DFT results

cubic InNiSb [F$\bar{4}$3m, No. 216] by SG4 → calculated band gap 0.00 eV